Computed values

Task: estimate the DFT-r2SCAN result for La₃Zn₂Ga₃ in No. 63.
Answer: principal component of the electric field gradient at the zinc site 2.54 ×10²¹ V/m², EFG asymmetry parameter η at the Zn site 0.12, Zn quadrupolar coupling constant CQ (absolute value) 7.50 MHz and highest nuclear quadrupole resonance frequency of zinc 2.24 MHz

Q: What does r2SCAN+rVV10 shifted to the HSE06 gap give for Sr3Br5Cl in P2/m?
A: The direct optical absorption onset E_onset at 1 μm⁻¹ is 5.96 eV, the calculated absorption edge offset above Eg is 0.32 eV, the direct optical absorption onset E_onset at 10 μm⁻¹ is 6.71 eV, the direct-transition absorption coefficient α(589 nm) is 0.00 per μm and the maximum theoretical PV efficiency for a 0.5-micrometer-thick absorber (direct absorption only) is 0.0 %.

Q: What does DFT-r2SCAN give for W₃Mo in No. 123?
A: The average on-site force constant of W is 285 N/m and the average on-site force constant of Mo is 278 N/m.

Task: estimate the DFT-r2SCAN result for NbRh3In2 in P4/mmm.
Answer: rigidity modulus 74.6 GPa, modulus of elasticity 198 GPa, Poisson's coefficient ν 0.32, ρ 10.8 g/cc, bulk modulus of elasticity 187 GPa and universal elastic anisotropy index 0.33

Task: estimate the HSE06 with r2SCAN's spin-orbit shift result for 1L-MoSSe/1L-MoSi₂N₄.
Answer: calculated band gap Eg of MoSi₂N₄ 2.40 eV and calculated band gap Eg of MoSSe 1.94 eV

Q: What does DFT-r2SCAN give for Rh₃Co₅ in No. 119 (fixed Rh₃Ir₅ cell)?
A: The electronic DOS in a window of about ±0.2 eV centered on the Fermi energy is 0.748 states/eV per atom, the spin polarization ratio near the Fermi energy is -73.43 % and the max. atomic spin moment ms is 2.251 μ_B.

Q: What does r2SCAN shifted to the HSE06 gap + SOC give for TlCaSbI6 in P312?
A: The calculated absorption edge offset above Eg is 0.35 eV, the direct optical absorption onset E_onset at 10 μm⁻¹ is 2.68 eV, the direct-transition absorption coefficient α(589 nm) is 0.00 per μm and the maximum theoretical PV efficiency for a 0.5-micrometer-thick absorber (direct absorption only) is 11.5 %.

Q: What does DFT-r2SCAN give for Ta₄Ru₅Ge in No. 123?
A: The 5d orbital population per Ta atom (occupied states) is 3.8, the EF-referenced center of mass of the occupied Ta 5d partial DOS is -3.45 eV, the 4d orbital population per Ru atom (occupied states) is 7.3, the EF-referenced center of mass of the occupied Ru 4d partial DOS is -3.35 eV, the 4s orbital population per Ge atom (occupied states) is 1.3 and the EF-referenced center of mass of the occupied Ge 4s partial DOS is -10.29 eV.